- TlCuS (space group P4/nmm): HSEsol computed bandgap 0.58 eV
- MgBeSi2As4 (space group I-4, #82), hole carriers: r2SCAN + SOC maximum S²σ/τ at room temperature 11 ×10¹⁰ W/(m K² s), maximum S²σ/τ at 600 K 41 ×10¹⁰ W/(m K² s), maximum S²σ/τ at 900 K 72 ×10¹⁰ W/(m K² s)
- a-Si-La-Al-O-N (cation ratio Si:La:Al = 66:22:12, N/(N+O) = 0.36): a learned potential mass density ρm 3.716 g/cm^3, atomic number density 75.063 atoms/nm³, average cation coordination 4.729
- elemental silicon (Si), C_Si–C_Si: r2SCAN E(0/-1) - E_VBM 0.33 eV, E(-1/-2) - E_VBM 0.73 eV
- LaYZn2As2O2 (space group P4mm, #99): r2SCAN + SOC (remark: The undoped crystal's own electrons and holes change the coefficient by 10 μV/K or more up to 10¹⁸ per cm³ at 900 K, and the second set's often at heavier doping and lower temperature too. Those values hang on the gap, and on giving electrons and holes the same relaxation time. r2SCAN usually makes a gap too narrow. HSE06 gives these bands a gap of 1.49 eV) intrinsic Seebeck coefficient at 600 K -264 μV K⁻¹, intrinsic Seebeck coefficient at 900 K -153 μV K⁻¹
- C2H4P4 (space group Cc, #9): r2SCAN+D3(BJ) atomic volume 16.2 Å^3/atom
- SrRhInSn (space group R3m): r2SCAN interband contribution to ε2 at 0.5 eV 17, interband contribution to ε2 at 0.75 eV 28, interband contribution to ε2 at 1 eV 27, interband contribution to ε2 at 1.25 eV 15, interband contribution to ε2 at 1.5 eV 13, interband contribution to ε2 at 2 eV 11
- Pd2CuSn intermetallic (space group P4/mmm, #123): r2SCAN product of resistivity and electron mean free path along the least favourable axis 13.0 ×10⁻¹⁶ Ω m²